SevenNet-l3i5+D3(BJ) (machine-learned potential) predicts that CS2 (space group Pa-3) has a cell volume of 310.2 Å³ and a number of formula units Z of 4.
GFN1-xTB (tight binding) predicts that fcc ruthenium has a cell volume of 56.23 Å³, a number of atoms in the cell of 4 and a volume per atom of 14.06 Å³.
PBEsol predicts that Ca2Pt3Cu (space group R-3m) has a cell volume (hexagonal axes) of 318.1 Å³, a number of atoms in the cell of 18 and a volume per atom of 17.67 Å³.
PET-OMat-S (machine-learned potential) gives V3HfO8 (space group Pm) a cell volume (12 atoms) of 210.8 Å³ and a volume per atom of 17.57 Å³.
r2SCAN predicts that Be2Rh (space group I4/mmm) has a cell volume of 59.16 Å³, a number of atoms in the cell of 6 and a volume per atom of 9.860 Å³.
r²SCAN+U predicts that MnAgRb2F6 (space group I4/mmm) has a cell volume (20 atoms) of 323.8 Å³ and a volume per atom of 16.19 Å³.
HSEsol gives La2BrCl2 (space group C2/m) a cell volume (20 atoms) of 655.6 Å³.
HSE06 gives Mn2CaAs2 (space group P-3m1) (remark: not the ground state) a cell volume of 115.1 Å³ and a number of formula units Z of 1.
r²SCAN+rVV10 gives Fe(OH)Cl2·H2O (space group P-1) a cell volume of 213.9 Å³, a number of atoms in the cell of 16 and a volume per atom of 13.37 Å³.
PBEsol predicts that rock-salt ZrN (space group Fm-3m) has a cell volume of 94.30 Å³ and a number of formula units Z of 4.
SevenNet-l3i5 (machine-learned potential) gives Sc2AsSb (space group R-3m) a cell volume (hexagonal axes) of 275.5 Å³ and a number of formula units Z of 3.
r2SCAN predicts that Mg2Bi2Si2O9 (space group Pbam) has a cell volume of 379.2 Å³, a number of atoms in the cell of 30 and a volume per atom of 12.64 Å³.